Computed values

1. Y5Ni2Se2 (Cmce): r²SCAN nearest neighbours (Ni–Ni) 2.78 Å, nearest neighbours (Y–Ni) 2.86 Å, nearest neighbours (Y–Se) 3.03 Å
2. ordered Mg0.25Zn0.75Rh (R-3m): r²SCAN states at the Fermi level per eV per atom of its element (Rh 4d) 0.73, states at the Fermi level per eV per atom of its element (Zn 3d) 0.025